## F2 O4 V3 (space group No. 1)
r2SCAN+U results
conventional cell volume (18 atoms): 191.0 Å³